1. Fe₇Ni (space group P4/mmm): EAM (force field) conventional cell volume 92.15 Å³, number of formula units Z 1, volume per atom 11.52 Å³
2. HfRuVN₃ (space group Imm2): PET-OMat-S (machine-learned potential) unit-cell volume (Z = 2) 129.4 Å³, volume per atom 10.78 Å³
3. NaMnF₃ (sodium trifluoromanganate) (space group Cmcm): DFT-HSE06 cell volume (20 atoms) 250.8 Å³, volume per atom 12.54 Å³
4. CuAl₄GaO₈ (space group R3m): MACE-MPA-0 (machine-learned potential) cell volume (hexagonal axes) 410.9 Å³, number of atoms in the cell 42
5. Sc4ZrN5 (space group I4/m): DFT-r2SCAN unit cell volume 229.8 Å³, number of formula units Z 2
6. NaBC₂O₆ (space group C2): DFT-HSE06 unit-cell volume (Z = 2) 247.6 Å³
7. Rh₂MnSe₆ (space group C2/m): DFT-PBEsol cell volume (Z = 2) 329.5 Å³
8. zincblende indium(III) nitride: DFT-r2SCAN cell volume (Z = 4) 125.3 Å³
9. TiPtSi (space group Pnma): r2SCAN+rVV10 cell volume V 176.3 Å³, number of atoms in the cell 12
10. YTiO₃ (space group R3̄c): SevenNet-0 (machine-learned potential) unit cell volume (hexagonal axes) 354.8 Å³, number of atoms in the cell 30, volume per atom 11.83 Å³
11. Sc₂CdO₄ (space group R3m): MACE-MPA-0 (machine-learned potential) cell volume V (hexagonal axes, 21 atoms) 287.4 Å³, volume per atom 13.68 Å³
12. Pd₄TlAs₂ (space group R3̄m): DFT-r2SCAN cell volume (hexagonal axes) 407.0 Å³, number of atoms in the cell 21
13. BaTeI (space group Immm): TPSS unit cell volume 537.9 Å³, number of formula units Z 4
14. Li₃CaZn₈ (space group P3m1): DFT-r2SCAN unit cell volume 197.4 Å³, number of atoms in the cell 12
15. FeSi-type RuSi (space group P213): WC cell volume V 104.3 Å³, number of formula units Z 4
16. hexagonal MnCoSi: r2SCAN+rVV10 unit cell volume (6 atoms) 69.00 Å³